DFT results

Formula, Symmetry, Theory, Remark, Result
B19 TiPt, Pmma, r2SCAN, in its own antiferromagnetic order, magnetic moment 0.00 μB/formula unit
SrCd2I6, P-3m1, r2SCAN, -, total spin moment per formula unit 0.00 μB
Zr3NiSb7, Pnma, r2SCAN, -, magnetic moment 0.00 μB per formula unit
Eu3InN, Pm-3m, r2SCAN, -, total magnetic moment 21.29 μB per formula unit
BaSr2RhO5, Immm, r2SCAN, other calculations of this phase find no net moment, total magnetic moment 1.00 μB/formula unit
NiTe2, Pa-3, PBEsol, -, total spin moment 0.00 μB/formula unit
Sr12Zn2Co6O25, C2/m, r²SCAN+U, -, magnetic moment per formula unit 0.00 μB
Rb2O2, Immm, r²SCAN+rVV10, -, total spin moment 0.00 μB/formula unit
Hf2Co, Fd-3m, r2SCAN, -, magnetic moment per formula unit 0.00 μB
CaBi2SiO6, P-1, r2SCAN, -, total magnetic moment 0.00 μB/formula unit
CuS2O6F2, P-1, r²SCAN+U+rVV10, -, total magnetic moment per formula unit 1.00 Bohr magnetons
chalcopyrite CuBS2, -, HSE06+D3, -, net moment per formula unit 0.00 μB